DFT results

AgHg2PO4 in Pbam, no. 55
functional: r²SCAN
highest phonon frequency: 1070 cm-1
highest longitudinal phonon frequency at gamma: 1066 cm-1
mean phonon frequency: 347 cm-1
Debye temperature of the mean phonon frequency: 665 K
widest phonon gap: 305 cm-1
zero point energy: 64.5 meV/atom

AgIn4AlTe8 in P-42m
functional: r2SCAN+rVV10
highest phonon frequency: 317 cm-1
highest longitudinal phonon frequency at gamma: 317 cm-1
mean phonon frequency: 116 cm-1
Debye temperature of the mean phonon frequency: 222 K
widest phonon gap: 63 cm-1
zero point energy: 21.5 meV/atom

CsHoCoSe3 in Cmcm, no. 63
functional: r2SCAN+rVV10
highest phonon frequency: 255 cm-1
highest longitudinal phonon frequency at gamma: 255 cm-1
mean phonon frequency: 126 cm-1
Debye temperature of the mean phonon frequency: 241 K
widest phonon gap: 0 cm-1
zero point energy: 23.4 meV/atom

KMnCl3·2H2O in P-1, no. 2
functional: r2SCAN+U
highest phonon frequency: 3591 cm-1
highest longitudinal phonon frequency at gamma: 3591 cm-1
mean phonon frequency: 730 cm-1
Debye temperature of the mean phonon frequency: 1401 K
widest phonon gap: 1814 cm-1
zero point energy: 135.8 meV/atom

SrCu in P63/mmc, no. 194
functional: r2SCAN+rVV10
highest phonon frequency: 186 cm-1
mean phonon frequency: 110 cm-1
Debye temperature of the mean phonon frequency: 210 K
widest phonon gap: 0 cm-1
zero point energy: 20.4 meV/atom
isochoric specific heat at 298 K: 0.322 J/(g K)

BaSi(BO3)2 in R-3, no. 148
functional: r²SCAN
highest phonon frequency: 1413 cm-1
highest longitudinal phonon frequency at gamma: 1413 cm-1
mean phonon frequency: 566 cm-1
Debye temperature of the mean phonon frequency: 1086 K
widest phonon gap: 183 cm-1
zero point energy: 105.3 meV/atom

Ba2ZnReO6 in Fm-3m, no. 225
functional: r²SCAN
remark: has imaginary modes; may be too low, without LO-TO splitting
highest phonon frequency: 790 cm-1

Ba6Ru3O14 in P3
functional: r²SCAN
remark: may be too low, without LO-TO splitting
highest phonon frequency: 805 cm-1

CuHgInTe3 in Cm, no. 8
functional: r2SCAN+rVV10
remark: may be too low, without LO-TO splitting
highest phonon frequency: 182 cm-1

Y3Bi5O12 in I-43m, no. 217
functional: r²SCAN
highest phonon frequency: 667 cm-1
highest longitudinal phonon frequency at gamma: 654 cm-1
mean phonon frequency: 289 cm-1
Debye temperature of the mean phonon frequency: 554 K
widest phonon gap: 14 cm-1
zero point energy: 53.7 meV/atom

sodium hexafluoroplatinate (Na2PtF6) in P321, no. 150
functional: r²SCAN
highest phonon frequency: 618 cm-1
highest longitudinal phonon frequency at gamma: 618 cm-1
mean phonon frequency: 276 cm-1
Debye temperature of the mean phonon frequency: 529 K
widest phonon gap: 228 cm-1
zero point energy: 51.2 meV/atom

AgTe3 in Im-3m, no. 229
functional: r2SCAN+rVV10
highest phonon frequency: 135 cm-1
mean phonon frequency: 85 cm-1
Debye temperature of the mean phonon frequency: 164 K
widest phonon gap: 0 cm-1
zero point energy: 15.9 meV/atom
isochoric specific heat at 298 K: 0.200 J/(g K)